First-principles data

Calculations on Y<sub>2</sub>ScCu<sub>4</sub>Ge<sub>4</sub> [Immm, #71] with DFT-r2SCAN yield a nearest neighbours (Cu–Ge) of 2.44 Å, a nearest neighbours (Sc–Ge) of 2.86 Å and a nearest neighbours (Y–Cu) of 2.95 Å.

Calculations on Fe<sub>12</sub>GaSi<sub>3</sub> [R-3m, #166] with DFT-r2SCAN yield a density of 7.52 g/cm³, an energy above competing phases of 33 meV/atom, a cohesive energy of 4.71 eV/atom and a states at Fermi level of 0.71 per eV per atom.